- Sr2SbCl in I41/amd: r²SCAN theoretical Kane energy parameter of the lowest vertical band-to-band transition 1.21 eV